First-principles data

[r2SCAN meta-GGA] AgCu3S3 in R-3: Ag 4d orbital occupancy per atom = 9.8, mean energy of the filled silver 4d states measured from the Fermi level = -3.64 eV, Cu 3d orbital occupancy per atom = 9.6, mean energy of the filled copper 3d states measured from the Fermi level = -2.55 eV, S 3p orbital occupancy per atom = 4.9, mean energy of the filled sulfur 3p states measured from the Fermi level = -3.81 eV
[r2SCAN, against HSE06's band edges] Ag2MgSiSe3S in Cm, As on Se's site: donor ionisation energy (EC − ED) = 1.68 eV, min(ET − EV, EC − ET) for the deepest defect level = 0.71 eV, dopant acceptor level above the VBM = 1.19 eV
[r2SCAN+U] β-Li3CrF6: depth of the opposite-spin VBM below the overall VBM = 2.14 eV, opposite-spin conduction band edge above the CBM = 0.85 eV
[r2SCAN meta-GGA] Nb5Se8 in C2/m: Bader partial charge averaged over Nb sites = 1.42 e, Bader partial charge averaged over Se sites = -0.89 e
[HSE06 hybrid DFT] Hf3SiO8 in P-43m: theoretical minimum direct band gap = 6.07 eV, theoretical electronic band gap Eg with SOC included = 6.03 eV
[r2SCAN+rVV10] Sr6Sb2AsS in P21/c: formation energy per atom = -1.41 eV/atom
[r2SCAN meta-GGA] Ag4Li2InGa in Cmmm, same cell size and shape as Ag4Zn2InGa: lowest optical phonon frequency at Γ (imaginary shown as negative) = 49.72 cm⁻¹
[r2SCAN meta-GGA] (01-18)-oriented MgTi4O3 surface in R-3m: E_vac − EF = 3.08 eV